DFT results

Formula; Space group; Theory; Result
ZrNb2O5 (zirconium niobium oxide); P63mc; r²SCAN; magnetic moment 0.00 μB/formula unit
Pt-Ga compound PtGa; P4/mmm; r²SCAN; net moment 0.00 μB per formula unit